IrAg3I2F6 (space group C2/m, #12)
functional: r²SCAN
volume: 19.9 Å³/atom

keatite (silica), +1.5% axial strain in the [001] direction
functional: DD-PBE0
calculated band gap: 10.16 eV
measured: unstrained SiO2 (phase not stated): band gap 9.0 eV (300 K)

InCoAs (space group Pmn2_1, #31)
functional: r²SCAN
absorption of a small sphere in water (400 to 700 nm): 10 μm²/μm³
absorption of a small sphere in water (700 to 1350 nm): 3.6 μm²/μm³

Ir2HfCa (space group P4/mmm, #123)
functional: r²SCAN
remark: metallic, and in good metals electrons carry most of the heat
bulk over shear modulus: 2.05
longitudinal sound speed: 4.07 km/s
transverse sound speed: 2.21 km/s
mean sound speed: 2.47 km/s
Debye temperature: 278 K
minimum lattice thermal conductivity: 0.68 W/(m K)

bcc Nb(110)/enargite Cu3AsS4(010) interface
functional: r2SCAN+rVV10
remark: this method failed a lab check: work of separation
work of separation: 3.68 J/m²

ScTi2Ru3 (space group P4/mmm), (103) surface
functional: r²SCAN
work function: 4.32 eV

AgPd5As (space group P4/mmm, #123)
functional: r²SCAN
elastic constant (C11): 198 GPa
elastic constant (C12): 137 GPa
elastic constant (C13): 125 GPa
elastic constant (C33): 205 GPa
elastic constant (C44): 53.1 GPa
elastic constant (C66): 64.0 GPa

C14H10Au2CuN6 (space group P21/c)
functional: r2SCAN+rVV10
density: 2.97 g/cm³

Mo3LiO8 (space group C2/m, #12)
functional: r2SCAN+U shifted to the HSE06 gap
calculated onset above band gap: 0.35 eV
onset of direct absorption at 10 per μm: 2.71 eV
direct absorption at 589 nm: 0.00 per μm
efficiency of an ideal solar cell 0.5 μm thick by direct absorption: 9.4 %

Pd(001) on Zr-ended CaZrO3(010) (orthorhombic perovskite structure)
functional: r2SCAN+rVV10
remark: this method failed a lab check: a work of adhesion's change between two substrates
work of separation: 1.54 J/m²
work of adhesion (at most twice the metal's surface energy): 1.54 J/m²
contact angle: 105 degrees

Cs2KLuAs2 (space group Ibam)
functional: r2SCAN+rVV10
energy above hull: 0.0 meV/atom
cohesive energy: 3.12 eV/atom
density: 4.70 g/cm³

NaBaLaH6 (space group P3)
functional: r²SCAN
energy above hull: 25 meV/atom
cohesive energy: 2.89 eV/atom
density: 3.71 g/cm³